According to PET-OMat-S (machine-learned potential), rhombohedral SnZnRh₄Sc₂ (R3̄m) has a unit cell volume (hexagonal axes) of 383.0 Å³ and a number of formula units Z of 3.

At the GGA-PBEsol level, fluorite-type Sn₂Pt shows a cell volume V of 269.3 Å³, a number of formula units Z of 4 and a volume per atom of 22.44 Å³.

According to r²SCAN, SnGeSc4Te8 (C222) has a unit cell volume (28 atoms) of 845.4 Å³.

According to HSE, monoclinic cadmium metastannate (P2₁/m) has a cell volume (Z = 2) of 149.9 Å³.

According to PET-OMat-S (machine-learned potential), rhombohedral Sn₂Cu₃Ag₃ (R3m) has a cell volume V (hexagonal axes, Z = 3) of 413.4 Å³.

According to PET-OMAD-S+D3(BJ) (machine-learned potential), orthorhombic Cl₃F (Cmc2₁) has a cell volume V of 361.4 Å³ and a number of formula units Z of 4.

According to PET-OMat-S (machine-learned potential), monoclinic Ge₂Sb₂S₂Te₃ (Cm) has a cell volume V (18 atoms) of 546.8 Å³ and a volume per atom of 30.38 Å³.

According to rev-vdW-DF2, monoclinic InSb₂Te₃Se (Pm) has a unit-cell volume of 426.7 Å³ and a number of formula units Z of 2.

At the Stillinger-Weber (force field) level, trigonal ZnHgSSe (P3m1) shows a cell volume of 191.1 Å³, a number of atoms in the cell of 8 and a volume per atom of 23.89 Å³.

At the SevenNet-l3i5+D3(BJ) (machine-learned potential) level, monoclinic Zn₂Ge₂P₃As (C2) shows a volume of the conventional unit cell of 326.8 Å³ and a number of formula units Z of 2.

At the PET-OMat-S (machine-learned potential) level, orthorhombic Al₆RuCo₅ (Cmmm) shows a unit cell volume (24 atoms) of 286.8 Å³.

According to GGA-PBEsol, orthorhombic Al₄PAsSb₂ (Amm2) has a cell volume (16 atoms) of 402.8 Å³.

According to r2SCAN+U, orthorhombic chromium dioxide (Pnma) has a cell volume V (12 atoms) of 124.9 Å³ and a volume per atom of 10.41 Å³.

According to DFT-LDA, orthorhombic Pb₃SO₆ (Cmcm) has a conventional cell volume of 685.9 Å³ and a number of formula units Z of 4.

According to HSE06+D3, monoclinic ordered Si₀.₅Ge₀.₅S₂ (P2₁) has a unit cell volume of 297.1 Å³ and a number of atoms in the cell of 12.

At the TM level, orthorhombic GaAlSrPo₄ (I222) shows a volume of the conventional unit cell (14 atoms) of 478.9 Å³.